compound & space group & method & result \\
\hline
monoclinic Ti6NbPt5 & #10 & r2SCAN meta-GGA & volume of the unit cell 189.7 Å³; number of formula units Z 1 \\
tetragonal Hf2SnSiO8 & #119 & GGA-PBE & volume of the unit cell 292.0 Å³; number of atoms in the cell 24 \\
RuAu3P3 & P-31m & r²SCAN+rVV10 & volume of the unit cell 225.5 Å³; number of formula units Z 2 \\
BaSrZn2 & R3m & r²SCAN+SOC & volume of the unit cell (hexagonal axes) 445.7 Å³; number of formula units Z 3; volume per atom 37.14 Å³ \\
monoclinic bichromate of potash & #15 & r2SCAN meta-GGA & volume of the unit cell 709.7 Å³; number of formula units Z 4 \\
monoclinic RuBC & #11 & MACE-MPA-0 (machine-learned potential) & volume of the unit cell (12 atoms) 104.5 Å³ \\
tetragonal Cs2MgGeS4 & #121 & HSE06 hybrid DFT & volume of the unit cell (16 atoms) 469.7 Å³ \\
rhombohedral CuPaCl6 & #148 & r2SCAN meta-GGA & volume of the unit cell (hexagonal axes) 622.3 Å³; number of formula units Z 3; volume per atom 25.93 Å³ \\